Calculated properties

## PtRu2Ta (I-4m2)
MACE-MPA-0 (machine-learned potential) results
elastic constant C44: 166.2 GPa
Poisson's ratio (Voigt–Reuss–Hill average): 0.293
speed of sound (longitudinal, polycrystalline): 5.391 km s⁻¹
S-wave velocity of the polycrystalline material: 2.919 km s⁻¹
Debye temperature from elastic constants: 391.5 K

## HgCd4S4Se (R3m)
PET-OMat-S (machine-learned potential) results
elastic constant C44: 14.54 GPa
Poisson's ratio (Voigt–Reuss–Hill average): 0.348
speed of sound (longitudinal, polycrystalline): 3.715 km s⁻¹
S-wave velocity of the polycrystalline material: 1.794 km s⁻¹
Debye temperature from elastic constants: 200.0 K

## B2 CuSc (Pm-3m)
DFT (r2SCAN) results
elastic constant C44: 50.61 GPa
Poisson's ratio (Voigt–Reuss–Hill average): 0.304
speed of sound (longitudinal, polycrystalline): 5.356 km s⁻¹
S-wave velocity of the polycrystalline material: 2.843 km s⁻¹
Debye temperature from elastic constants: 367.7 K

## TiPtAg (P4/nmm)
MACE-MPA-0 (machine-learned potential) results
elastic constant C44: 70.56 GPa
Poisson's ratio (Voigt–Reuss–Hill average): 0.344

## Zn3MgSe4 (P-43m)
DFT (PBEsol) results
elastic constant C44: 32.87 GPa
Poisson's ratio (Voigt–Reuss–Hill average): 0.326
speed of sound (longitudinal, polycrystalline): 4.397 km s⁻¹
S-wave velocity of the polycrystalline material: 2.235 km s⁻¹
Debye temperature from elastic constants: 261.0 K

## Zn2CaO3 (I-4m2)
MACE-MPA-0 (machine-learned potential) results
elastic constant C44: 32.86 GPa
Poisson's ratio (Voigt–Reuss–Hill average): 0.377
speed of sound (longitudinal, polycrystalline): 5.508 km s⁻¹
S-wave velocity of the polycrystalline material: 2.450 km s⁻¹
Debye temperature from elastic constants: 341.0 K

## Pd3Ir3GeSi2 (P-6)
SevenNet-0 (machine-learned potential) results
elastic constant C44: 41.77 GPa
Poisson's ratio (Voigt–Reuss–Hill average): 0.409
speed of sound (longitudinal, polycrystalline): 4.420 km s⁻¹
S-wave velocity of the polycrystalline material: 1.735 km s⁻¹
Debye temperature from elastic constants: 238.9 K

## Ge3Pb6C (R3m)
PET-OMAD-S (machine-learned potential) results
elastic constant C44: 7.49 GPa
Poisson's ratio (Voigt–Reuss–Hill average): 0.397
speed of sound (longitudinal, polycrystalline): 2.526 km s⁻¹
S-wave velocity of the polycrystalline material: 1.042 km s⁻¹
Debye temperature from elastic constants: 112.2 K

## GaHg2CuS4 (I-4)
PET-OMat-S (machine-learned potential) results
elastic constant C44: 34.30 GPa
Poisson's ratio (Voigt–Reuss–Hill average): 0.324
speed of sound (longitudinal, polycrystalline): 3.904 km s⁻¹
S-wave velocity of the polycrystalline material: 1.994 km s⁻¹
Debye temperature from elastic constants: 235.0 K

## Bi6AgCo (R-3)
PET-OMat-S (machine-learned potential) results
elastic constant C44: 14.15 GPa
Poisson's ratio (Voigt–Reuss–Hill average): 0.434
speed of sound (longitudinal, polycrystalline): 2.430 km s⁻¹
S-wave velocity of the polycrystalline material: 0.832 km s⁻¹
Debye temperature from elastic constants: 92.29 K

## TaPt2 (I4/mmm)
PET-OMAD-S (machine-learned potential) results
elastic constant C44: 101.7 GPa
Poisson's ratio (Voigt–Reuss–Hill average): 0.384

## NbTa4MoC6 (P3m1)
PET-MAD-S 1.6 (machine-learned potential) results
elastic constant C44: 199.7 GPa
Poisson's ratio (Voigt–Reuss–Hill average): 0.279
speed of sound (longitudinal, polycrystalline): 5.967 km s⁻¹
S-wave velocity of the polycrystalline material: 3.302 km s⁻¹
Debye temperature from elastic constants: 492.2 K

## CuCdOS (P4/nmm)
MACE-MPA-0 (machine-learned potential) results
elastic constant C44: 7.69 GPa
Poisson's ratio (Voigt–Reuss–Hill average): 0.322

## Cu3FeZr4 (P4/mmm)
PET-OMat-S (machine-learned potential) results
elastic constant C44: 35.34 GPa
Poisson's ratio (Voigt–Reuss–Hill average): 0.381
speed of sound (longitudinal, polycrystalline): 4.581 km s⁻¹
S-wave velocity of the polycrystalline material: 2.009 km s⁻¹
Debye temperature from elastic constants: 262.2 K

## Pd4MnW (P4/mmm)
PET-OMat-S (machine-learned potential) results
remark: not the ground state
elastic constant C44: 83.80 GPa
Poisson's ratio (Voigt–Reuss–Hill average): 0.282
speed of sound (longitudinal, polycrystalline): 4.018 km s⁻¹
S-wave velocity of the polycrystalline material: 2.215 km s⁻¹
Debye temperature from elastic constants: 296.8 K

## CuPt5 (P-6m2)
SevenNet-0 (machine-learned potential) results
elastic constant C44: 35.00 GPa
Poisson's ratio (Voigt–Reuss–Hill average): 0.403
speed of sound (longitudinal, polycrystalline): 3.921 km s⁻¹
S-wave velocity of the polycrystalline material: 1.581 km s⁻¹
Debye temperature from elastic constants: 215.3 K

## CdSnPAs (R3m)
MACE-MPA-0 (machine-learned potential) results
elastic constant C44: 11.35 GPa
Poisson's ratio (Voigt–Reuss–Hill average): 0.346
speed of sound (longitudinal, polycrystalline): 3.633 km s⁻¹
S-wave velocity of the polycrystalline material: 1.761 km s⁻¹
Debye temperature from elastic constants: 194.2 K

## AgGaGeO4 (I-4)
PET-OMAD-S (machine-learned potential) results
elastic constant C44: 24.35 GPa
Poisson's ratio (Voigt–Reuss–Hill average): 0.369
speed of sound (longitudinal, polycrystalline): 4.412 km s⁻¹
S-wave velocity of the polycrystalline material: 2.010 km s⁻¹
Debye temperature from elastic constants: 276.1 K

## IrV3Zr2 (R-3m)
SevenNet-l3i5 (machine-learned potential) results
elastic constant C44: 24.82 GPa
Poisson's ratio (Voigt–Reuss–Hill average): 0.455
speed of sound (longitudinal, polycrystalline): 4.855 km s⁻¹
S-wave velocity of the polycrystalline material: 1.403 km s⁻¹
Debye temperature from elastic constants: 186.6 K

## Li2BaO2 (I41/amd)
MACE-MPA-0 (machine-learned potential) results
elastic constant C44: 26.33 GPa
max. Γ phonon freq. (computed cell): 734.2 cm-1
Poisson's ratio (Voigt–Reuss–Hill average): 0.297
speed of sound (longitudinal, polycrystalline): 4.928 km s⁻¹
S-wave velocity of the polycrystalline material: 2.649 km s⁻¹
Debye temperature from elastic constants: 347.4 K

## Cr7Ga (I4/mmm)
SevenNet-0 (machine-learned potential) results
elastic constant C44: 19.49 GPa
Poisson's ratio (Voigt–Reuss–Hill average): 0.418
speed of sound (longitudinal, polycrystalline): 4.779 km s⁻¹
S-wave velocity of the polycrystalline material: 1.791 km s⁻¹
Debye temperature from elastic constants: 264.4 K